Compound  Space group  lab value  Method  Remark  E<sub>form</sub> [eV atom⁻¹]
Ga<sub>2</sub>CuLaCd  I-4m2, tetragonal  -  PBEsol  -  -0.43
C<sub>7</sub>H<sub>3</sub>NO<sub>4</sub>Pb  P2<sub>1</sub>/c, monoclinic  -  r²SCAN+rVV10  -  -0.52
BaAlBO<sub>3</sub>F<sub>2</sub>  P-62c, hexagonal  -  r2SCAN  -  -3.45
AlP<sub>3</sub>  R-3m, rhombohedral  -  r2SCAN  -  -0.24
LaNi  Cmcm  formation enthalpy = -49.6 kJ/mol (CrB type)  HSE06  -  -0.29
InLi<sub>2</sub>RbBr<sub>6</sub>  R-3, rhombohedral  -  r2SCAN  -  -1.63
Sr3Mg2Bi4  C2/m  -  r²SCAN+rVV10  -  -0.77
pyrochlore-type Sc<sub>2</sub>Si<sub>2</sub>O<sub>7</sub>  -  -  r2SCAN  -  -3.37
Mg<sub>2</sub>SbAs<sub>3</sub>  C2, monoclinic  -  r2SCAN  -  -0.38
PbAgLa<sub>2</sub>  Fm-3m, cubic  -  PBEsol  -  -0.44
C<sub>10</sub>H<sub>6</sub>CdN<sub>12</sub>  I4<sub>1</sub>/amd, tetragonal  -  r²SCAN+rVV10  -  0.13
Er3RuC4  Immm, No. 71  -  r2SCAN  -  -0.48
ZrSc2Al9  P-3m1  -  revTPSS  -  -0.47
Sn<sub>4</sub>NiBa<sub>3</sub>  Pmmn, orthorhombic  -  r2SCAN  -  -0.57
CeYBr3  C2/m  -  r²SCAN+rVV10  -  -1.74
AuZnCuSiTe<sub>4</sub>  I-4, tetragonal  -  r2SCAN  -  -0.18
InSr<sub>2</sub>Ge  P2<sub>1</sub>/m, monoclinic  -  r²SCAN+rVV10  -  -0.65
Fe<sub>4</sub>MgCu<sub>3</sub>O<sub>12</sub>  Im-3, cubic  -  r²SCAN+U  -  -1.32
B1 LaN  -  formation enthalpy = -301.7 kJ/mol (298 K)  LAK  -  -1.42
Zn<sub>2</sub>Ba<sub>4</sub>As<sub>3</sub>P  Cm, monoclinic  -  HSE06  -  -1.10
LiPbInO4  Imma, No. 74  -  r2SCAN  -  -1.53
PbNS<sub>3</sub>  R-3, rhombohedral  -  vdW-DF3-opt1  doubtful: it includes the strain energy of another functional's geometry  0.06
Bi<sub>3</sub>SeBr<sub>7</sub>  P3m1, trigonal  -  r2SCAN  -  -0.78
C<sub>24</sub>H<sub>30</sub>N<sub>4</sub>O<sub>6</sub>P<sub>2</sub>  P-1, triclinic  -  r²SCAN+rVV10  -  -0.34
TiUF<sub>7</sub>  P2<sub>1</sub>, monoclinic  -  r²SCAN+U  -  -3.87
PdSc<sub>2</sub>  Fd-3m, cubic  -  r2SCAN  -  -0.66
Cu<sub>3</sub>Sr<sub>2</sub>Si<sub>2</sub>  C2/m, monoclinic  -  r2SCAN  -  -0.24
PdHf<sub>2</sub>N  R3m, rhombohedral  -  r²SCAN+rVV10  -  -1.27
Co3Ge2  Cmcm  -  r2SCAN  -  0.06
W3Ni3BP2  P-62m  -  r2SCAN  -  -0.24
AlAu<sub>3</sub>  P6<sub>3</sub>/mmc, hexagonal  -  HSE06  -  -0.21
Sn<sub>3</sub>InRh<sub>2</sub>  Fmm2, orthorhombic  -  PBEsol  -  -0.44